First-principles data

Crystal & Symmetry & System & Theory & Result \\
\hline
fergusonite lutetium tantalate & No. 15 & Lu-site Zr (Zr(Lu)) & r2SCAN with HSE06 band edges & zero-phonon line for hole capture in charge state 0 4.72 eV; relaxation energy for hole capture in charge state 0 0.90 eV; average phonon energy for hole capture in charge state 0 77 meV; lower bound on the electron–phonon coupling strength (Huang–Rhys S) for hole capture at defect charge 0 11.6; classical energy barrier for hole capture by multiphonon emission at charge 0 4.06 eV; Eem (radiative h⁺ capture, initial charge 0) 3.82 eV \\
Mg8SeTe7 & Fmm2 & -0.75% biaxial strain in the (100) plane & r2SCAN & orientationally averaged effective hole mass (harmonic average) 0.495 m_0; strain-induced change in total energy 0.757 meV/atom; average in-plane normal stress (+ tensile, − compressive) -0.489 GPa \\
C12H10Br4 & P-1 & - & r2SCAN+rVV10 & occupation n_2p per C atom 3.1; occupation n_1s per H atom 0.7; mean energy of the filled hydrogen 1s states measured from the valence band edge -5.25 eV; occupation n_4p per Br atom 5.1; mean energy of the filled bromine 4p states measured from the valence band edge -1.88 eV \\
orthorhombic MgGe2Se5 & No. 20 & - & r2SCAN+rVV10 & cell volume per atom 27 Å³ per atom \\
tetragonal Ag3SbS4 & No. 121 & - & r2SCAN & electron effective mass 0.14 m_0 \\
trigonal ordered Sn1.5Si1.5C & No. 156 & - & r2SCAN & ΔEf 0.3 eV per atom \\
rhombohedral RbBS2 & No. 167 & holes & r2SCAN + spin-orbit coupling & S (600 K, doping 1e+18 cm⁻³) 667 μV/K; S (600 K, doping 1e+19 cm⁻³) 468 μV/K; S (600 K, doping 1e+20 cm⁻³) 274 μV/K; S (600 K, doping 1e+21 cm⁻³) 100 μV/K \\
orthorhombic GaPdY & No. 62 & (100) slab, terminated by a half-occupied layer of Y over Y & r2SCAN & workfunction 2.8 eV \\